Crystal	Symmetry	Method	Remark	Result
Ir3B2	Fdd2	DFT-r2SCAN	-	elastic modulus c11 458 GPa; elastic modulus c12 160 GPa; elastic modulus c13 216 GPa; elastic modulus c22 455 GPa; elastic modulus c23 282 GPa; elastic modulus c33 443 GPa
MgZnMn4S8	I-4m2	DFT-r2SCAN	elastically unstable	elastic modulus c11 127 GPa; elastic modulus c12 45.5 GPa; elastic modulus c13 61.7 GPa; elastic modulus c33 98.8 GPa; elastic modulus c44 38.3 GPa; elastic modulus c66 -42.4 GPa